First-principles data

* ordered Ga0.7Al0.3 [P-1, no. 2]: r2SCAN Re(ε) at 633 nm -52, imaginary part of the dielectric function at 633 nm 34